{"compound": "TiCo4Al5", "space_group": "P4/mmm", "method": "r²SCAN", "energy of formation [eV per atom]": -0.51}
{"compound": "rhombohedral La2MnNiO6", "space_group": "R-3", "method": "r²SCAN", "energy of formation [eV per atom]": -2.84}
{"compound": "FrPaTe3", "space_group": "Pm-3m", "method": "r2SCAN+rVV10", "energy of formation [eV per atom]": -1.12}
{"compound": "SnV3", "space_group": "Cmcm", "method": "r²SCAN", "energy of formation [eV per atom]": -0.11, "experiment": "SnV3 (cubic, Pm-3n): formation enthalpy = -66.9 kJ/mol (298 K)"}
{"compound": "YCuSi3", "space_group": "P2/m", "method": "r²SCAN", "energy of formation [eV per atom]": -0.45}
{"compound": "C3Ta2Ti2", "space_group": "R-3m", "method": "r²SCAN", "energy of formation [eV per atom]": -0.80}
{"compound": "CrMgSn4", "space_group": "I4/mcm", "method": "r²SCAN", "energy of formation [eV per atom]": 0.04}
{"compound": "potassium trihydrogen selenite", "space_group": "Pbcn", "method": "MS2", "energy of formation [eV per atom]": -1.04, "experiment": "formation enthalpy = -1329.1 kJ/mol, or -1.1479 eV/atom (polycrystal, 298.15 K, solution calorimetry)"}